* trigonal SnCo8Sc3 [P3m1]: r²SCAN unit cell volume (12 atoms) 165.1 Å³
* alpha-Bi2O5Se: r²SCAN+rVV10 unit cell volume 1007 Å³, number of formula units Z 8
* tetragonal Ga3BN2P2 [P-4m2]: MACE-MPA-0 (machine-learned potential) unit cell volume 110.6 Å³, number of formula units Z 1
* hexagonal RuMo [P-6m2]: LDA unit cell volume (2 atoms) 28.14 Å³, volume per atom 14.07 Å³
* rhombohedral TiMgAc2O6 [R-3]: r²SCAN unit cell volume (hexagonal axes) 380.7 Å³, number of atoms in the cell 30, volume per atom 12.69 Å³
* tetragonal Pd4W [I4/m]: HSE06 unit cell volume 146.9 Å³, number of atoms in the cell 10
* monoclinic TiSi2O6 [C2]: SevenNet-0 (machine-learned potential) unit cell volume 285.4 Å³, number of formula units Z 2, volume per atom 15.85 Å³
* orthorhombic IrRu5W2 [Amm2]: HSE06 unit cell volume (Z = 2) 222.0 Å³, volume per atom 13.87 Å³
* orthorhombic InCsCl4 [Pnma]: r²SCAN+rVV10 unit cell volume 812.4 Å³, number of formula units Z 4, volume per atom 33.85 Å³
* trigonal Ga2Zn2YSr [P-3m1]: PBEsol unit cell volume (Z = 1) 130.0 Å³
* rhombohedral Ga3InN4 [R3m]: LDA unit cell volume (hexagonal axes) 292.7 Å³, number of formula units Z 3, volume per atom 12.20 Å³
* ilmenite cadmium metastannate [R-3]: MACE-MPA-0 (machine-learned potential) unit cell volume (hexagonal axes, Z = 6) 405.8 Å³
* SrPbO3 [R-3]: HSE06 unit cell volume (hexagonal axes, Z = 6) 473.1 Å³
* monoclinic Al3Ga2N5 [C2/m]: HSE06 unit cell volume (20 atoms) 173.1 Å³
* orthorhombic W4TaTi [Cmmm]: HSE06 unit cell volume (Z = 2) 193.6 Å³
* rhombohedral Cd2SeTe [R3m]: MACE-MPA-0 (machine-learned potential) unit cell volume (hexagonal axes) 400.8 Å³, number of formula units Z 3
* monoclinic FeMnSi2 [P2_1]: r²SCAN unit cell volume (8 atoms) 90.88 Å³, volume per atom 11.36 Å³
* triclinic PdNiSe2 [P-1]: r²SCAN unit cell volume 166.1 Å³, number of atoms in the cell 8
* LaPdCd [P-62m]: r²SCAN unit cell volume 215.1 Å³, number of atoms in the cell 9
* orthorhombic MoGeSi [Fdd2]: PBEsol unit cell volume 337.1 Å³, number of formula units Z 8
* tetragonal Rh12Si5 [I4/m]: r²SCAN unit cell volume (34 atoms) 460.4 Å³, volume per atom 13.54 Å³
* orthorhombic Cu3AsSe2S2 [Cmm2]: r²SCAN-L unit cell volume (Z = 2) 322.3 Å³, volume per atom 20.14 Å³
* monoclinic Nb2GaAlO8 [Cm]: PBEsol unit cell volume (24 atoms) 289.8 Å³
* rhombohedral Li2GeMoO6 [R-3]: PBEsol unit cell volume (hexagonal axes, Z = 3) 284.9 Å³